1. lutetium borate (LuBO3) (space group Imma), (1 1 2) face: r2SCAN surface ionization energy 5.3 eV
2. LaMoO4(1 1 -1) (space group C2/c), outermost layer half a layer of O, subsurface Mo, O, O, La, O, O, La, O, O, Mo, 2 O and Mo, from the bulk band edges: HSE06 surface ionization energy 6.1 eV
3. strontium metatantalate (SrTa2O6) (space group C2/m), (0 1 0) face, 3.9 Å slab: HSEsol surface ionization energy 8.2 eV
4. polonium dioxide (PoO2) (space group Fm-3m), (3 1 1) face: r2SCAN surface ionization energy 5.6 eV